Formula; Space group; Case; Method; Remark; Result
WLu2O6; P2/c; F-for-O substitution (FO), site 4g at 0.01 0.14 0.89; HSE; further charges may be stable; "charge-state transition level (1+/0) referenced to the VBM 3.79 eV; charge-state transition level (1+/0) under the CBM 0.92 eV"
WYN3; C2/c; Nb-for-W substitution (NbW); HSE; -; "charge-state transition level (3+/2+) referenced to the VBM 1.04 eV; charge-state transition level (3+/2+) under the CBM 2.34 eV; charge-state transition level (2+/1−) referenced to the VBM 1.05 eV; charge-state transition level (2+/1−) under the CBM 2.33 eV"
rock-salt magnesium sulphide; -; P-for-S substitution (PS); HSE; -; "charge-state transition level (3+/1+) referenced to the VBM 0.73 eV; charge-state transition level (3+/1+) under the CBM 3.08 eV; charge-state transition level (1+/0) referenced to the VBM 0.89 eV; charge-state transition level (1+/0) under the CBM 2.92 eV; charge-state transition level (0/1−) referenced to the VBM 1.26 eV; charge-state transition level (0/1−) under the CBM 2.55 eV"
ScCuS2; P3m1; vanadium-for-Sc substitution; HSE; -; "charge-state transition level (0/1−) referenced to the VBM 0.70 eV; charge-state transition level (0/1−) under the CBM 1.19 eV"